Simulation summary

Task: estimate the r2SCAN meta-GGA result for orthorhombic RuNb2O6 in Pbcn, #60.
Answer: volume 11.3 Å³ per atom